r2SCAN shifted to the HSE06 gap run on CsCu2H3 [Cmcm] finished: na(589 nm) = 2.29, refractive index n along [010] at λ = 589 nm = 1.99, RI at 589 nm (along c) = 2.58
r2SCAN run on orthorhombic CaZrO3 finished: a-axis thermal pressure coefficient at room temperature = 3.2 MPa/K, ∂Pb/∂T at constant strain at room temperature = 4.1 MPa/K, compressive thermal stress along c per unit temperature rise in a fixed cell at room temperature = 4.6 MPa/K
r2SCAN+rVV10 run on R-3 NaBiO3(0001) on Fm-3m NaCl(100) finished: ideal work of separation = 0.266 J/m2, shortest nearest-neighbour distance across the interface = 2.58 Å, interfacial dipole = -1.13 eV
rev-vdW-DF2 run on TiPtS4 [P2/m] finished: mean atomic volume = 18.9 Å³/atom
r2SCAN run on Ca2Pd9Ga3 [C2/c] finished: ΔEf = -0.70 eV per atom
LDA run on Sc8C3Se4O [R-3m] finished: N(E) within ~0.4 eV of EF = 0.294 states/eV per atom
r2SCAN+rVV10 run on Y7CoCl12 [R-3] finished: density-of-states mass of conduction electrons = 10 m_0, effective density of states in the conduction band at room temperature = 8.5e+20 cm⁻³, energy difference between the first and second conduction bands = 0.08 eV, hole effective mass = 2.3 m_0, valence-band density-of-states effective mass = 6.7 m_0, effective density of states for holes at room temperature = 4.3e+20 cm⁻³
r2SCAN run on Nb6IrSn [Pm-3] finished: elastic shear modulus = 85.5 GPa, modulus of elasticity in tension = 224 GPa, Poisson's ratio σ = 0.31, crystal density = 10.1 g/cc, bulk modulus (K) = 197 GPa, universal anisotropy factor AU = 0.34
rVV10 run on C4H20B4F2N2O6 [P-1], at 3 GPa finished: electron band mass = 3.30 m_0
r2SCAN+rVV10 shifted to the HSE06 gap run on C5H5O4Cl [P-1] finished: threshold energy for direct absorption of 1 per micrometer = 4.73 eV, theoretical absorption onset relative to the band gap = 0.04 eV, threshold energy for direct absorption of 10 per micrometer = 4.73 eV, α at 589 nm (direct transitions only) = 0.00 per μm, ideal solar cell efficiency for a 0.5 μm thick absorber with direct absorption only = 0.0 %
r2SCAN with HSE06 band edges run on BaGaF5 [P212121], fluorine self-interstitial, defect formation energy minimized over growth conditions finished: formation energy at the VBM for charge state +1 = 0.55 eV, formation energy at the VBM for charge state 0 = 2.10 eV, formation energy at the VBM for charge state -1 = 5.34 eV
r2SCAN+rVV10 run on LiPb(11-20)/calcium oxide (100) stack finished: shortest nearest-neighbour distance across the interface = 1.92 Å, interfacial dipole = 2.38 eV
r2SCAN run on SrSc4S6 [Cmcm] finished: N_4d(EF) of Sr in states/(eV·Sr atom) = 0.075, N_3d(EF) of Sc in states/(eV·Sc atom) = 0.91, N_3p(EF) of S in states/(eV·S atom) = 0.063
r2SCAN run on ThTc2O6 [Pnma] finished: bulk modulus = 201 GPa
r2SCAN+rVV10 run on C10H6CdN10O6 [C2/c] finished: first-neighbor distance r(C–H) = 1.08 Å, first-neighbor distance r(O–N) = 1.23 Å, smallest nitrogen–nitrogen separation d_min = 1.30 Å, first-neighbor distance r(C–N) = 1.33 Å, first-neighbor distance r(Cd–O) = 2.40 Å
r2SCAN with HSE06 band edges run on TiGeO4 [P21/c], oxygen self-interstitial, defect formation energy minimized over growth conditions (remark: further charges may be stable) finished: formation energy at the VBM for charge state 0 = 3.56 eV, formation energy at the VBM for charge state -1 = 5.96 eV, formation energy at the VBM for charge state -2 = 7.57 eV